Simulation summary

With MACE-MPA-0 (machine-learned potential), we obtain for CdZnTe₂ [P3m1] a unit cell volume of 133.0 Å³, a number of formula units Z of 1 and a volume per atom of 33.24 Å³.

With MACE-MPA-0 (machine-learned potential), we obtain for Pd₂AuBi₄ [R-3m] a unit cell volume (hexagonal axes, Z = 3) of 540.9 Å³ and a volume per atom of 25.76 Å³.

Calculations on Ni2B [I4/mcm] with r²SCAN yield a unit cell volume of 102.4 Å³, a number of formula units Z of 4 and a volume per atom of 8.531 Å³.

With GGA-PBEsol, we obtain for BaNbSb₂O₈ [P-3m1] a unit cell volume (Z = 1) of 215.3 Å³ and a volume per atom of 17.94 Å³.